scandium ruthenium palladium germanide Sc3RuPd2Ge3 (Amm2) by r2SCAN => plasma frequency 3.53 eV, rms Fermi velocity 4.23 ×10⁵ m/s, resistivity times mean free path 17.9 ×10⁻¹⁶ Ω m², lowest plasma frequency 1.79 eV, highest plasma frequency 5.14 eV, resistivity times mean free path along best axis 9.45 ×10⁻¹⁶ Ω m²
α-MgPd3 by r2SCAN => shear modulus 43.0 GPa, Young's modulus 117 GPa, Poisson ratio 0.36, density 9.39 g/cm³, hydrostatic bulk modulus 144 GPa, universal anisotropy index 2.4
CsRbLa2O4 (P-6m2) by PBEsol => lowest optical phonon at the zone centre (negative if imaginary) 34.78 cm⁻¹, mean electronic relative permittivity 4.047, onset of strong absorption (10 per μm) 4.128 eV, reflectance at 589 nm 13.28 %, refractive index at 589 nm 2.147, extinction coefficient at 589 nm 0.000
lead palladium chloride Pb2PdCl6 (P21/c) by r2SCAN+rVV10 => shear modulus 12.4 GPa, Young's modulus 32.8 GPa, Poisson ratio 0.33, density 5.39 g/cm³, hydrostatic bulk modulus 30.6 GPa, universal anisotropy index 1.5
LaPtAu4 (R3m) by r2SCAN => shear modulus 34.0 GPa, Young's modulus 94.1 GPa, Poisson ratio 0.38, density 15.6 g/cm³, hydrostatic bulk modulus 133 GPa, universal anisotropy index 1.2
Pb2CoPuO8 (P2/m) by HSE06 => theoretical band gap 2.4 eV
Zn2PN3 (Cmc21), temperature: 600 K by r2SCAN => frequency below which heat is carried (50%) 72 cm-1, frequency below which heat is carried (90%) 132 cm-1
intermetallic HfNiPt6 (P4/mmm) by r2SCAN => volume 15 Å³/atom
calcium vanadium molybdenum oxide Ca7VMo8O32 (P1) by r2SCANh => theoretical band gap 1.9 eV
LaSc(PO4)2 (P-3m1), (0001) surface plane, a half-occupied layer of LaO2 termination above P by r2SCAN => outer atoms move out from slab middle (O) -0.05 Å, outer atoms move out from slab middle (La) -0.33 Å
intermetallic Zr3Cu2Ga4 (C2/m) by r2SCAN => bulk modulus 127 GPa
LaMo2Ge2C (P4/mmm) by r2SCAN => bulk modulus 164 GPa